Calculated properties

With r2SCAN+rVV10, we obtain for Y5SnSe4 (I4/m) a Fermi-level DOS including spin-orbit effects of 0.39 per eV per atom.

Calculations on Ca2Ti3O8 (C2/m) with DD-r2SCANH yield a DD-r2SCANH minimum direct gap minus fundamental gap of 0.21 eV.

With r2SCAN, we obtain for the (110) surface of WPt4 (I4/m) (13.2 Å film) an E_surf of 2.36 J/m².

Calculations on Na3BiO(OH)4·2H2O (P-1) with r2SCAN+rVV10 yield an elastic modulus c11 of 76.8 GPa, an elastic modulus c12 of 29.3 GPa, an elastic modulus c13 of 14.8 GPa, an elastic modulus c22 of 79.9 GPa, an elastic modulus c23 of 14.0 GPa and an elastic modulus c33 of 50.6 GPa.

Calculations on Bi2CN2O2 (P-3m1) with vdW-DF-C09 yield an electron band mass of 0.66 m₀.

Calculations on perovskite neodymium scandium oxide with B3LYP yield an elastic stiffness coefficient c33 of 289 GPa, an elastic stiffness coefficient c44 of 88.4 GPa and an elastic stiffness coefficient c66 of 105 GPa.

Calculations on V12GaGe3 (Pmmm) with r2SCAN yield a resistivity–mean free path product along the worst axis of 11.8 ×10⁻¹⁶ Ω m² and a transport spin polarization of -13 %.

Calculations on PbIn2PaBr8 (P2/m) with r2SCAN+rVV10 yield a minimum Pa–Br interatomic distance of 2.74 Å, a minimum Pb–Br interatomic distance of 2.98 Å and a minimum In–Br interatomic distance of 3.04 Å.

With r2SCAN, we obtain for Ca2Rh3In (R-3m) a K0 of 110 GPa.

Calculations on Ag3Al2GaSe6 (P31m) with r2SCAN yield a formation energy per atom of -0.56 eV per atom.

With r2SCAN, we obtain for Hf4NiGa (I422) a ρ(300 K) of 97.4 μΩ cm.

With r2SCAN, we obtain for Ca3Cu2Al7 (R-3m) a volume per atom of 19.1 Å³ per atom.

With vdW-DF3-opt2, we obtain for the point defect Ge_Mg in akimotoite (magnesium metasilicate) (1 in 8) a substitution energy of 5.42 eV.

With PBEsol, we obtain for Ti2NiPdGa2 (P-6m2) (at 12 GPa) a lowest ω_opt(Γ) (< 0 if imaginary) of 58.60 cm-1.

With MACE-MPA-0 (machine-learned potential), we obtain for AgCu3Al4 (Cmmm) a formation energy per atom of -0.12 eV per atom.

Calculations on ReNi5 (P-62m) with HSE06 yield a calculated band gap of 0.00 eV.

With r2SCAN+rVV10, we obtain for amorphous Sb17Ge5Se58Te20 (remark: a learned potential made the glass) a density ρ of 4.98 g/cm³.

Calculations on YIr2B2 (Fddd) with r2SCAN yield a dν/dP of the highest-wavenumber mode of 6.0 cm-1/GPa, a mode gamma of the highest-energy phonon of 1.50, a lowest mode gamma of vibrations at 50 cm-1 or higher of -0.06 and a volumetric elastic modulus of 208 GPa.

With r2SCAN+rVV10, we obtain for SrCa5Te6 (C2/m) (at 300 K) a lattice thermal conductivity of 6.8 W m⁻¹ K⁻¹, an isotopically pure κph of 7.0 W m⁻¹ K⁻¹, a lattice thermal conductivity of a polycrystal with 100 nm grains of 3.9 W m⁻¹ K⁻¹, a lattice component of thermal diffusivity of 5.6 mm²/s, a CV per unit volume of 1.22 MJ/(m³ K) and a heat-capacity-weighted phonon–phonon linewidth in per cent of frequency of 1.3.

With r2SCAN+SOC, we obtain for Al5As3Se3 (Pmm2) an energy separation of the spin-split valence bands of 0.00 meV, a spin-splitting parameter α of the valence band of 0.05 eV Å and a spin splitting ΔCB of 0.00 meV.

Calculations on clinokurchatovite CaMgB2O5 with r2SCAN+SOC yield an energy separation of the spin-split valence bands of 0.00 meV, a spin-splitting parameter α of the valence band of 0.00 eV Å, a spin splitting ΔCB of 0.00 meV and a conduction-band spin-splitting coefficient α of 0.00 eV Å.

With r2SCAN, we obtain for CaCdV2O7 (C2) an elastic Debye temperature θD of 385.5 K.

With r2SCAN, we obtain for NaTbO2 (C2/m) (P2/m order with 50% unlike pairs) (remark: doubtful: it includes the strain energy of another functional's geometry) a total energy with respect to the R-3m-ordered phase of -0.010 meV per atom.

Calculations on Cmcm BaCu4S3(010) on I41/amd TiO2(101) with r2SCAN+rVV10 with HSE06 band edges yield a hole barrier from BaCu4S3 into TiO2 of 2.78 eV and an electron barrier from TiO2 into BaCu4S3 of 0.0510 eV.

With r2SCAN+SOC, we obtain for ScCu4ZnAl2 (P4/mmm) an electronic DOS in a window of about ±0.2 eV centered on the Fermi energy of 0.360 states/eV per atom.

With r2SCAN, we obtain for SrTa2O6 (P4/m) a magnetic moment of 0.00 μB/atom.

With r2SCAN, we obtain for V5Ge3 (P63/mcm) a square root of the c-axis mean-square displacement (MSD) of V at 298 K of 0.075 Å, an rms thermal displacement of V atoms normal to the c axis at 298 K of 0.070 Å, a square root of the c-axis mean-square displacement (MSD) of Ge at 298 K of 0.071 Å and an rms thermal displacement of Ge atoms normal to the c axis at 298 K of 0.064 Å.

Calculations on the (110) surface of PbHg2F6 (Immm) with r2SCAN yield a surface IP of 7.21 eV.

With r2SCAN+rVV10, we obtain for amorphous Ge29Sb14Se57 (remark: a learned potential made the glass) a density ρ of 4.81 g/cm³.

With r2SCAN, we obtain for ZrRh4Zn2Sn (P4/mmm) a formation energy per atom of -0.71 eV per atom.

With r2SCAN, we obtain for Ba2Zn3Al4Sn (P-4m2) a DOS at EF of 0.37 per eV per atom.

Calculations on Ta5Nb (Cmmm) with r2SCAN yield a formation energy per atom of 0.00 eV per atom.